First-principles data

r2SCAN run on Mg3Pt3Ge2Bi [I-4m2] finished: cell volume (18 atoms) = 355.7 Å³
r2SCAN run on TiNiZn3 [Pm-3m] finished: cell volume (Z = 3) = 204.9 Å³, volume per atom = 13.66 Å³
r2SCAN+rVV10 run on KHgB2CN [Cm, #8] finished: cell volume (24 atoms) = 440.6 Å³, volume per atom = 18.36 Å³
CHGNet 0.3.0 (machine-learned potential) run on rutile VO2 (remark: doubtful: it relaxed to a cell whose proportions differ from the given one's by over 8%) finished: cell volume = 61.79 Å³, number of formula units Z = 2, volume per atom = 10.30 Å³
PBEsol run on SnHf3CGe3 [P3m1, #156] (remark: doubtful: it relaxed to a cell whose proportions differ from the given one's by over 8%) finished: cell volume (Z = 1) = 188.9 Å³
PBEsol run on Hf3GaN [Cmcm, #63] finished: cell volume (20 atoms) = 320.6 Å³
HSE06 run on Rb2ZrClI3Br2 [Cm] finished: cell volume = 735.7 Å³, number of atoms in the cell = 18
r2SCAN run on IrAg12Au7Zn8 [R3m, #160] finished: cell volume (hexagonal axes, 84 atoms) = 1377 Å³
AM05 run on Ba3As2Bi [P-62m, #189] finished: cell volume = 459.1 Å³, number of atoms in the cell = 12
r2SCAN run on Ti2TaZnC2 [P6_3/mmc, #194] finished: cell volume = 154.8 Å³, number of atoms in the cell = 12, volume per atom = 12.90 Å³
r2SCAN+U run on UPu2F8 [C2/m, #12] finished: cell volume = 400.6 Å³, number of atoms in the cell = 22
r2SCAN run on HfW2N [P4/nmm, #129] finished: cell volume (8 atoms) = 111.1 Å³
HSE06 run on InAl2N3 [Cc, #9] finished: cell volume (24 atoms) = 284.3 Å³
r2SCAN run on LiSm2YTe5 [C2/m, #12] finished: cell volume = 1215 Å³, number of formula units Z = 4, volume per atom = 33.75 Å³
LDA run on Bi [P4/nmm] (remark: doubtful) finished: cell volume (2 atoms) = 65.51 Å³
r2SCAN run on LaMg9Pt2 [I4_1/amd, #141] finished: cell volume (48 atoms) = 1020 Å³